{"formula": "Ca2PdSn2", "sg": "P4/mbm", "xc": "DFT-r2SCAN", "reflectivity for light of wavelength 450 nm [%]": 52, "reflectivity for light of wavelength 550 nm [%]": 52, "reflectivity for light of wavelength 633 nm [%]": 56, "reflectivity for light of wavelength 650 nm [%]": 56}
{"formula": "Ca3Pd2Ag", "sg": "Cmmm", "xc": "DFT-r2SCAN", "reflectivity for light of wavelength 450 nm [%]": 52, "reflectivity for light of wavelength 550 nm [%]": 70, "reflectivity for light of wavelength 633 nm [%]": 79, "reflectivity for light of wavelength 650 nm [%]": 79}
{"formula": "Nb3IrN", "sg": "Cmcm", "xc": "DFT-r2SCAN", "reflectivity for light of wavelength 450 nm [%]": 55, "reflectivity for light of wavelength 550 nm [%]": 56, "reflectivity for light of wavelength 633 nm [%]": 59, "reflectivity for light of wavelength 650 nm [%]": 59}
{"formula": "LaCuP2", "sg": "Fmm2", "xc": "DFT-r2SCAN", "reflectivity for light of wavelength 450 nm [%]": 43, "reflectivity for light of wavelength 550 nm [%]": 41, "reflectivity for light of wavelength 633 nm [%]": 40, "reflectivity for light of wavelength 650 nm [%]": 41}
{"formula": "Fe6Si", "sg": "R-3m", "xc": "DFT-r2SCAN", "reflectivity for light of wavelength 450 nm [%]": 50, "reflectivity for light of wavelength 550 nm [%]": 52, "reflectivity for light of wavelength 633 nm [%]": 56, "reflectivity for light of wavelength 650 nm [%]": 56}
{"formula": "Pt2Ga", "sg": "Pmma", "xc": "DFT-r2SCAN", "reflectivity for light of wavelength 450 nm [%]": 58, "reflectivity for light of wavelength 550 nm [%]": 61, "reflectivity for light of wavelength 633 nm [%]": 64, "reflectivity for light of wavelength 650 nm [%]": 65}
{"formula": "ScCu2Zn4", "sg": "I4/mmm", "xc": "DFT-r2SCAN", "reflectivity for light of wavelength 450 nm [%]": 51, "reflectivity for light of wavelength 550 nm [%]": 54, "reflectivity for light of wavelength 633 nm [%]": 58, "reflectivity for light of wavelength 650 nm [%]": 58}
{"formula": "Sr2Zn4In3Ge", "sg": "P-4m2", "xc": "DFT-r2SCAN", "reflectivity for light of wavelength 450 nm [%]": 51, "reflectivity for light of wavelength 550 nm [%]": 56, "reflectivity for light of wavelength 633 nm [%]": 57, "reflectivity for light of wavelength 650 nm [%]": 56}
{"formula": "Sr2PdCu4Ge3", "sg": "P-4m2", "xc": "DFT-r2SCAN", "reflectivity for light of wavelength 450 nm [%]": 48, "reflectivity for light of wavelength 550 nm [%]": 51, "reflectivity for light of wavelength 633 nm [%]": 57, "reflectivity for light of wavelength 650 nm [%]": 58}
{"formula": "Ti2IrTe6", "sg": "C2/m", "xc": "r²SCAN+rVV10", "reflectivity for light of wavelength 450 nm [%]": 40, "reflectivity for light of wavelength 550 nm [%]": 38, "reflectivity for light of wavelength 633 nm [%]": 43, "reflectivity for light of wavelength 650 nm [%]": 43}
{"formula": "HoMn2", "sg": "Fd-3m", "xc": "DFT-r2SCAN", "reflectivity for light of wavelength 450 nm [%]": 48, "reflectivity for light of wavelength 550 nm [%]": 49, "reflectivity for light of wavelength 633 nm [%]": 53, "reflectivity for light of wavelength 650 nm [%]": 54}
{"formula": "B2 SmTl", "xc": "DFT-r2SCAN", "reflectivity for light of wavelength 450 nm [%]": 61, "reflectivity for light of wavelength 550 nm [%]": 63, "reflectivity for light of wavelength 633 nm [%]": 63, "reflectivity for light of wavelength 650 nm [%]": 62}
{"formula": "Sr2AgZn3Ge4", "sg": "P-4m2", "xc": "DFT-r2SCAN", "reflectivity for light of wavelength 450 nm [%]": 50, "reflectivity for light of wavelength 550 nm [%]": 45, "reflectivity for light of wavelength 633 nm [%]": 47, "reflectivity for light of wavelength 650 nm [%]": 49}
{"formula": "SrCu2Zn2", "sg": "C2/c", "xc": "DFT-r2SCAN", "reflectivity for light of wavelength 450 nm [%]": 63, "reflectivity for light of wavelength 550 nm [%]": 71, "reflectivity for light of wavelength 633 nm [%]": 74, "reflectivity for light of wavelength 650 nm [%]": 75}
{"formula": "Ca4Ag5Zn2", "sg": "P2/m", "xc": "DFT-r2SCAN", "reflectivity for light of wavelength 450 nm [%]": 66, "reflectivity for light of wavelength 550 nm [%]": 73, "reflectivity for light of wavelength 633 nm [%]": 69, "reflectivity for light of wavelength 650 nm [%]": 69}
{"formula": "Y2PS", "sg": "P4/mmm", "xc": "DFT-r2SCAN", "reflectivity for light of wavelength 450 nm [%]": 21, "reflectivity for light of wavelength 550 nm [%]": 16, "reflectivity for light of wavelength 633 nm [%]": 9, "reflectivity for light of wavelength 650 nm [%]": 10}